Computed values

compound & space group & system & functional & remark & result \\
\hline
CdHg$_3$MgSe$_5$ & Imm2, No. 44 & pressure: 4.5 GPa & DFT-r2SCAN & doubtful & k (589 nm) 0.441; real refractive index (193 nm) 2.188 \\
MgHg$_3$Se$_3$Te & Pmm2, No. 25 & - & DFT-PBEsol & doubtful: two programs disagree under PBEsol & k (589 nm) 2.134 \\
Ti$_4$NbVSi$_4$ & P4/m, No. 83 & - & DFT-r2SCAN & doubtful: two programs disagree under PBEsol & k (589 nm) 2.927 \\